Calculated properties

formula, symmetry, theory, reflection dip wavelength λ_dip [nm], reflectivity at the bottom of the spectral dip [%]
BiInCa2As, "P2_1/m, no. 11", r²SCAN+rVV10, 470, 38
Al4Ir5Ti, "P4/mmm, no. 123", r²SCAN, 390, 42
GaCuRhZr, "F-43m, no. 216", r²SCAN, 620, 36
Pd2TeO6, "P4_2/mnm, no. 136", r²SCAN, 540, 22
RuMn2Cr, "Fm-3m, no. 225", r²SCAN, 570, 44
Bi3O5, "C2/m, no. 12", r²SCAN, 670, 15
PdNiSrP2, "I-4m2, no. 119", r²SCAN, 520, 38
CuGe2Te4, P-42m, r²SCAN+rVV10, 490, 31